P3221 SiO2(10-10) on Pca21 Bi2MoO6(120)
functional: r2SCAN+rVV10
minimum interfacial distance: 1.63 Å

amorphous Si$_{9.7}$Te$_{23.7}$O$_{66.7}$
functional: r2SCAN meta-GGA
remark: a learned potential made the glass
static dielectric constant: 15.215